First-principles data

When CaPdAg4 in F-43m is calculated with HSE06, the conventional cell volume is 473.2 Å³ and the number of formula units Z is 4.
We ran r²SCAN on CuSiP$_2$ in I-42d and found that its unit cell volume is 283.6 Å³ and its number of formula units Z is 4.
When Ti2In2N in R-3m is calculated with GGA-PBEsol, the unit cell volume (hexagonal axes, Z = 3) is 242.2 Å³.
When Sn$_3$ZnO$_4$ in Pmm2 is calculated with PBE+D3(BJ), the unit cell volume is 139.3 Å³ and the number of atoms in the cell is 8.
When Cs$_2$RbNbOF$_5$ in I4mm is calculated with GGA-PBEsol, the conventional cell volume (20 atoms) is 409.9 Å³.
We ran r²SCAN+D3(BJ) on PtBr$_2$I$_2$ in Cmmm and found that its volume of the conventional unit cell is 300.3 Å³ and its number of atoms in the cell is 10.
We ran r²SCAN on Rb2SnCl6 in P-3m1 and found that its conventional cell volume is 263.3 Å³ and its number of formula units Z is 1.
When Ca3NSb in Pm-3m is calculated with GGA-PBEsol, the cell volume V is 111.5 Å³ and the number of atoms in the cell is 5.